{"compound": "Pnma Ca2Sn(100) on Cmcm MgTi2O5(110)", "method": "r2SCAN+rVV10 with HSE06 band edges", "valence offset (film less substrate) [eV]": 3.85, "conduction offset (film less substrate) [eV]": -0.22}
{"compound": "AlInP2(112) (P-4m2) [zincblende (110)]/CdSnP2(110) (I-42d) heterojunction, coincidence cell 3", "method": "r2SCAN+rVV10 with HSE06 band edges", "remark": "not checked against measurements", "valence offset (film less substrate) [eV]": -0.37, "conduction offset (film less substrate) [eV]": 0.62}
{"compound": "MoSe2(0001) (P6_3/mmc)/LiI(111) (Fm-3m) heterojunction, coincidence cell 2", "method": "r2SCAN+rVV10 with HSE06 band edges", "valence offset (film less substrate) [eV]": 0.286, "conduction offset (film less substrate) [eV]": -3.28}
{"compound": "TlBr(110) (Pm-3m)/TiO2(112) (I4_1/amd) heterojunction, coincidence cell 2", "method": "r2SCAN+rVV10 with HSE06 band edges", "valence offset (film less substrate) [eV]": 2.00, "conduction offset (film less substrate) [eV]": 0.254}
{"compound": "CaGeN2(110) (I-42d)/BiF3(101) (Pnma) heterojunction", "method": "r2SCAN+rVV10 with HSE06 band edges", "valence offset (film less substrate) [eV]": 3.30}